Calculated properties

Within r²SCAN+rVV10, LuAP (R3c) is found to have a ΔH_f of -3.64 eV atom⁻¹. Au1 Ga1 P2 S6 (R3) was studied in DFT (r2SCAN), where its ΔH_f equals -0.34 eV atom⁻¹. Ni3PbC (Pm-3m) was studied in DFT (r2SCAN), where its ΔH_f equals 0.23 eV atom⁻¹. Mg3In2As4 (P-42m) was studied in rev-vdW-DF2, where its ΔH_f equals -0.35 eV atom⁻¹. Within DFT (r2SCAN), Mg2 Pd2 Sr1 (I4/mmm) is found to have a ΔH_f of -0.46 eV atom⁻¹. Within PET-OMat-S (machine-learned potential), C1 Hf1 N2 Zr2 (P-3m1) is found to have a ΔH_f of -1.57 eV atom⁻¹. Within DFT (r2SCAN), Re2Os5B4 (R-3m) is found to have a ΔH_f of -0.21 eV atom⁻¹. Within r²SCAN+rVV10, Cs2CdCrCl6 (I4/mmm) is found to have a ΔH_f of -1.87 eV atom⁻¹. AuCu3-type ScGa3 was studied in DFT (PBEsol), where its ΔH_f equals -0.55 eV atom⁻¹. Within DFT (r2SCAN), Au1 Cs1 S2 (P4/mbm) is found to have a ΔH_f of -0.71 eV atom⁻¹. O6 Pb2 Te1 Zn1 (R-3) was studied in DFT (r2SCAN), where its ΔH_f equals -1.30 eV atom⁻¹. Au1 B1 Se2 (Ibam) was studied in r²SCAN+rVV10, where its ΔH_f equals -0.12 eV atom⁻¹. Within r²SCAN+rVV10, MgV3O6 (R3) is found to have a ΔH_f of -2.77 eV atom⁻¹. Within r²SCAN+U, nickel tetrafluoride (I4_1md) is found to have a ΔH_f of -1.41 eV atom⁻¹. Ba2 Be1 O7 Si2 (P-42_1m) was studied in DFT (r2SCAN), where its ΔH_f equals -3.15 eV atom⁻¹. Al1 Ga2 In1 S6 (R3) was studied in MACE-MPA-0 (machine-learned potential), where its ΔH_f equals -0.61 eV atom⁻¹. Cd1 Cl6 Pb1 (P312) was studied in r²SCAN+rVV10, where its ΔH_f equals -1.09 eV atom⁻¹. Al1 Ga1 Sb2 (R-3m) was studied in DFT (PBEsol), where its ΔH_f equals 0.03 eV atom⁻¹. Within hybrid DFT (HSE06), SrSb2O6 (C2/m) is found to have a ΔH_f of -1.79 eV atom⁻¹. Within DFT (r2SCAN), As1 Br6 Cs1 (R-3) is found to have a ΔH_f of -0.69 eV atom⁻¹. TlPSe2S (P42/mnm) was studied in r²SCAN+rVV10, where its ΔH_f equals -0.23 eV atom⁻¹. Within DFT (r2SCAN), Cs2TlSrBr5 (C2/m) is found to have a ΔH_f of -1.91 eV atom⁻¹. Within r²SCAN+rVV10, O1-cobalt dioxide (spin-paired calculation) is found to have a ΔH_f of -1.01 eV atom⁻¹. O2 Tl5 (R3m) was studied in vdW-DF3-opt2, where its ΔH_f equals -0.53 eV atom⁻¹.